Computed values

Within DFT (PBEsol), Nb$_{12}$Ga$_{6}$BC$_{5}$ (space group P-31m) is found to have a conventional cell volume (Z = 1) of 341.8 Å³.

BaLaZn2Ge2 (space group P-3m1) was studied in r2SCAN meta-GGA, where its unit cell volume (Z = 1) equals 151.8 Å³ and its volume per atom equals 25.30 Å³.

Within rVV10, SbB$_{3}$N$_{4}$ (space group Amm2) is found to have a cell volume V (32 atoms) of 434.8 Å³.

Within r2SCAN meta-GGA, TiSnO$_{4}$ (space group I-4m2) is found to have a unit cell volume of 151.3 Å³ and a number of formula units Z of 2.

Within DFT (PBEsol), Ti$_{3}$W$_{2}$B$_{4}$C$_{4}$ (space group R-3m) is found to have a unit cell volume (hexagonal axes) of 357.2 Å³ and a number of atoms in the cell of 39.

Within r²SCAN+rVV10, barium thiocyanate (Ba(SCN)$_{2}$) (space group C2/c) is found to have a unit-cell volume (Z = 4) of 582.4 Å³.

Within r2SCAN meta-GGA, Y6Pd5Ga (space group Cmmm) is found to have a unit cell volume of 520.8 Å³ and a number of formula units Z of 2.

Within DFT (PBEsol), Ti$_{2}$VSi$_{3}$ (space group Amm2) is found to have a unit cell volume of 163.7 Å³ and a number of formula units Z of 2.

Within r2SCAN meta-GGA, ZnBeGe$_{2}$N$_{4}$ (space group Pc) is found to have a volume of the unit cell of 163.8 Å³ and a number of atoms in the cell of 16.

YbAuIn (space group P-62m) was studied in r2SCAN meta-GGA, where its unit cell volume (9 atoms) equals 207.1 Å³.

Pd$_{4}$In$_{3}$Ga$_{4}$ (space group Immm) was studied in r2SCAN meta-GGA, where its unit cell volume (22 atoms) equals 390.7 Å³.

Within r2SCAN meta-GGA, Ra2PrBiO6 (space group R-3) is found to have a conventional cell volume (hexagonal axes) of 523.8 Å³ and a number of formula units Z of 3.

La$_{4}$Y$_{2}$OsPb$_{2}$ (space group Immm) was studied in r2SCAN meta-GGA, where its volume of the unit cell equals 1136 Å³ and its number of formula units Z equals 4.

Within r2SCAN meta-GGA, TaPtSi (space group P-62m) is found to have a unit cell volume (Z = 3) of 136.5 Å³.

Sc$_{2}$TiN$_{2}$ (space group Immm) was studied in r²SCAN+rVV10, where its conventional cell volume equals 128.7 Å³, its number of atoms in the cell equals 10 and its volume per atom equals 12.87 Å³.

HfFe3Ag2As4 (space group R-3m) was studied in r²SCAN+rVV10, where its cell volume V (hexagonal axes, 30 atoms) equals 520.8 Å³.